First-principles data

## monoclinic tin tetrafluoride [C2/c]
HSE06+D3 results
unit-cell volume: 237.0 Å³
number of formula units Z: 4